DFT results

Calculations on LaAlH6 (lanthanum aluminum hydride) (R-3m) with r2SCAN+rVV10 yield a mass per unit volume of 3.73 g/cm³, a ΔE vs. competing phases of -52 meV atom⁻¹ and an E_coh of 3.19 eV per atom.
With HSE06, we obtain for Si6P3H11 (P1) a calculated E_gap of 4.29 eV.
With PBE, we obtain for Pu2MgB2 (plutonium magnesium boride) (P-3m1) a mass per unit volume of 10.80 g/cm³, a ΔE vs. competing phases of 13 meV atom⁻¹, an E_coh of 4.39 eV per atom and a DOS(EF) of 1.62 per eV per atom.
With derived from G₀W₀@HSE06, we obtain for NaYCdO3 (sodium yttrium cadmium oxide) (C2/m) (start: HSE06) a G0W0 correction to the HSE06 band gap of 0.84 eV.